| Crystal | Space group | System | Functional | Remark | Sommerfeld parameter γ [mJ/(mol K²)] |
|---|---|---|---|---|---|
| Co2MoTi3 | - | (101) film, approximately 9 Å thick, {310} in cubic notation, with iridium replacing the outermost cobalt | PBEsol+DMFT | - | 27.348 |
| trigonal Ti2YN3 | P-3m1 | - | PBEsol+DMFT | - | 6.324 |
| SrLaCo2N2 | P-4m2 | - | PBEsol+DMFT | - | 42.048 |
| monoclinic TlPd2Pt | C2/m | - | PBEsol+DMFT | - | 6.444 |
| monoclinic Ni5Pt2 | C2/m | (001) facet, slab thickness = 5.7 Å | PBEsol+DMFT | - | 149.66 |
| Hf2TaNiSi4 | Pmm2 | - | PBEsol+DMFT | - | 10.624 |
| tetragonal Ni3FeCa2P4 | P-4m2 | - | PBEsol+DMFT | not the ground state | 34.15 |
| orthorhombic CoHfGe | Pnma | -1.2% equibiaxial strain in (001) | PBEsol+DMFT | - | 6.627 |
| Cu2V | - | (101) film, ≈10-Å-thick layer, film plane {331} in the underlying cubic frame | PBEsol+DMFT | - | 10.800 |
| CoRh7 | Fm-3m | - | PBEsol+DMFT | not the ground state | 46.336 |
| tetragonal CoTa | P4/nmm | - | PBEsol+DMFT | - | 19.018 |
| MgScIrRh | F-43m | - | PBEsol+DMFT | - | 4.196 |